At the r²SCAN level, the (112̄6) surface plane of Fe₇Pt₆ intermetallic in R3̄m shows a work function of 4.61 eV. At the r²SCAN level, the (10-13) surface of BaCaAu4 in P6/mmm shows a work function of 2.76 eV.